We ran r2SCAN on Ca3Cu2Ge2 (space group Pbcm) and found that its ħω_p is 0.71 eV, its vF,rms is 2.44 ×10⁵ m/s, its product of electrical resistivity ρ and carrier mean free path λ is 265 ×10⁻¹⁶ Ω m², its minimum plasma energy ħω_p is 0.39 eV, its ωp,max is 0.93 eV and its resistivity × MFP along the best axis is 179 ×10⁻¹⁶ Ω m².
When La3FeSn (space group P4mm) is calculated with r2SCAN, the E is 68.9 GPa, the Poisson ratio is 0.27, the ρ_calc is 6.79 g/cm³, the bulk modulus is 49.4 GPa and the Pugh's ductility index (B/G) is 1.83.